Computed values

Compound	Symmetry	Method	Remark	Most imaginary phonon frequency [cm-1]	Highest phonon frequency [cm-1]	Highest longitudinal phonon frequency at gamma [cm-1]
BaCo₂(PO₄)₂·H₂O	C2	r2SCAN+U	has imaginary modes	-187	3683	3683
Rb₂SrCr₂O₈	R3̄m	r²SCAN	has imaginary modes	-61	1017	1017